Simulation summary

When YScZr2 (space group Amm2) is calculated with r²SCAN, the C11 is 146 GPa, the C12 is 25.0 GPa, the C13 is 36.6 GPa, the C22 is 137 GPa, the C23 is 28.9 GPa and the C33 is 116 GPa.

When C₁₅H₁₂F₂O₂ (space group P1̄, #2) is calculated with r2SCAN+rVV10, the C11 is 17.6 GPa, the C12 is 5.4 GPa, the C13 is 11.0 GPa, the C22 is 29.4 GPa, the C23 is 6.5 GPa and the C33 is 27.2 GPa.

We ran r²SCAN on CaCu2SnS4 (space group I-42m) and found that its C11 is 85.9 GPa, its C12 is 62.3 GPa, its C13 is 56.1 GPa, its C33 is 62.1 GPa, its C44 is 18.6 GPa and its C66 is 21.5 GPa.

We ran r2SCAN+rVV10 and r2SCAN on CuInSnSe₄ (space group I4̄, #82) and found that its C16 is 1.1 GPa.